| formula | symmetry | functional | remark | magnetic moment per formula unit [μB] |
|---|---|---|---|---|
| rocksalt germanium monosulfide | Fm-3m, cubic | HSE06 hybrid DFT | - | 0.00 |
| ScTi₂AsO₆ | R3, rhombohedral | r2SCAN meta-GGA | another spin order may be lower | 2.0 |
| Sr₂O(O₂) | P4/mmm, tetragonal | r²SCAN+rVV10 | - | 0.00 |
| Na2Ni(SO4)2·4H2O | P21/c | r²SCAN+U | - | 2.0 |
| RbBaFeO3 | Cmce | PBE+U | - | 0.00 |
| WIr31 | Pm-3m | r2SCAN meta-GGA | - | 0.00 |
| Hg₂GeSiAs₄ | I-4, tetragonal | r²SCAN+rVV10 | - | 0.00 |
| Fr2MnI5Cl | I4mm | DFT (PBEsol) | another spin order may be lower | 3.04 |
| PbPt3O6 | Cmmm | r2SCAN meta-GGA | - | 0.00 |
| NaYVO₄ | P-42₁m, tetragonal | r²SCAN+U | - | 0.00 |
| Cr2Rh3Zn | P4/mmm | HSE06 hybrid DFT | another spin order may be lower | 5.99 |
| CoCu | Fd-3m | DFT (PBEsol) | another spin order may be lower | 1.57 |